Computed values

Task: estimate the DFT (r2SCAN) result for N5Sc4Ta (No. 71).
Answer: ρph(300 K) along the best-conducting direction (r2SCAN) 30.18 uOhm cm